Computed values

formula & method & max. long-lived d moment (PM state) [μB] & highest instantaneous on-site magnetic moment of the d electrons [μB] & quasiparticle mass enhancement \\
\hline
B19 VPt & PBEsol+DMFT & 0.488 & 1.971 & 1.491 \\